DFT results

Ag5Au5Ga2 (C2/m, No. 12)
functional: r²SCAN
CIELAB lightness L*: 90
CIELAB a*: -1
b* value: 10
CIELAB chroma: 10

Sn3SbTe2 (I4mm, No. 107)
functional: r2SCAN+rVV10
CIELAB lightness L*: 88
CIELAB a*: 4
b* value: -2
CIELAB chroma: 4

Rh3PtBi4 (P2/m)
functional: r²SCAN
CIELAB lightness L*: 79
CIELAB a*: 4
b* value: 7
CIELAB chroma: 8

CaAuSi (Imm2, No. 44)
functional: r²SCAN
CIELAB lightness L*: 73
CIELAB a*: -4
b* value: 2
CIELAB chroma: 5

Ca2NiRuSi2 (P-4m2)
functional: r²SCAN
CIELAB lightness L*: 76
CIELAB a*: -3
b* value: 15
CIELAB chroma: 15

Zr2NiSi (Amm2, No. 38)
functional: r²SCAN
CIELAB lightness L*: 77
CIELAB a*: 4
b* value: 8
CIELAB chroma: 9

Cr4AuGaC2 (P-6m2, No. 187)
functional: r²SCAN
CIELAB lightness L*: 77
CIELAB a*: 2
b* value: 6
CIELAB chroma: 7

Y4PS2 (C2/m, No. 12)
functional: r²SCAN
CIELAB lightness L*: 65
CIELAB a*: 3
b* value: 8
CIELAB chroma: 9

Sc6Au5In (Immm)
functional: r²SCAN
CIELAB lightness L*: 67
CIELAB a*: 7
b* value: 0.00
CIELAB chroma: 7

MgGa4Al (P-6m2, No. 187)
functional: r²SCAN
CIELAB lightness L*: 91
CIELAB a*: -1
b* value: -3
CIELAB chroma: 3

Mg4PtZn3 (P4/mmm, No. 123)
functional: r²SCAN
CIELAB lightness L*: 93
CIELAB a*: 1
b* value: 2
CIELAB chroma: 2

CaYGa2 (Fm-3m, No. 225)
functional: r²SCAN
CIELAB lightness L*: 82
CIELAB a*: -3
b* value: -6
CIELAB chroma: 7

Y2Ni6Ga (C2/m, No. 12)
functional: r²SCAN
CIELAB lightness L*: 79
CIELAB a*: 2
b* value: 3
CIELAB chroma: 3

Y4IrCu3 (Pmm2, No. 25)
functional: r²SCAN
CIELAB lightness L*: 78
CIELAB a*: 0.00
b* value: 6
CIELAB chroma: 6

Y6RuPd5 (Cmmm)
functional: r²SCAN
CIELAB lightness L*: 75
CIELAB a*: 2
b* value: 7
CIELAB chroma: 7

V3Zn3N (Fd-3m, No. 227)
functional: r²SCAN
CIELAB lightness L*: 76
CIELAB a*: 0.00
b* value: -1
CIELAB chroma: 1